First-principles data

crystal; symmetry; functional; result
BeSc2GeS6; P21/c; r²SCAN; "cell volume V 872.8 Å³; number of atoms in the cell 40"
CoFe₇; Fm3̄m; r2SCAN+rVV10; "volume of the conventional unit cell 378.1 Å³; number of formula units Z 4"
Ca2Zn3Se2Te3; R3m; PBE; "volume of the unit cell (hexagonal axes) 955.9 Å³; number of formula units Z 3; volume per atom 31.86 Å³"
CsCl-type TiCu; -; optB86b-vdW; "unit-cell volume 28.51 Å³; number of atoms in the cell 2; volume per atom 14.25 Å³"
Gd₄O₅; P3̄m1; r²SCAN; "unit cell volume 1129 Å³; number of atoms in the cell 72"
Ga₃O₃(PO₄); R3m; r²SCAN; cell volume (hexagonal axes, 33 atoms) 364.7 Å³
Na₆ZnGe₂; C2/m; r²SCAN; "unit cell volume 443.4 Å³; number of formula units Z 2; volume per atom 24.63 Å³"
In₈Bi₄Se₃S; C222; HSE06; unit cell volume (32 atoms) 878.1 Å³
RbCu₂TaSe₄; Ama2; r²SCAN; "conventional cell volume 865.0 Å³; number of atoms in the cell 32"
La₅Sn₂O₁₂; C2/m; r²SCAN; cell volume V (38 atoms) 603.3 Å³
Pd₃TaTeSe₇; Pm; HSE06+D3(BJ); "unit cell volume 243.9 Å³; number of formula units Z 1"
HfSn₄S₁₀; P3̄m1; rVV10; "unit cell volume (Z = 1) 351.6 Å³; volume per atom 23.44 Å³"
Si₃GeSn₂; P3m1; PBEsol; "conventional cell volume 298.0 Å³; number of formula units Z 2"
YScZnGa; F4̄3m; r²SCAN; "conventional cell volume 329.0 Å³; number of atoms in the cell 16"
Cs₃Ru₂Cl₉; R3m; r2SCAN+rVV10; volume of the conventional unit cell (hexagonal axes, 42 atoms) 1150 Å³
Ca₂ZnBr₆; P3̄1m; vdW-DF3-opt2; "unit cell volume 266.6 Å³; number of formula units Z 1; volume per atom 29.62 Å³"